Ca6Tl5Sn (space group Cmmm, orthorhombic) by r²SCAN → Tl 6s electron count per atom (filled states) 1.7, band center ε_6s − E_F of occupied Tl states -6.64 eV, Tl 6p electron count per atom (filled states) 2.6, band center ε_6p − E_F of occupied Tl states -1.56 eV, Sn 5s electron count per atom (filled states) 1.7, band center ε_5s − E_F of occupied Sn states -7.11 eV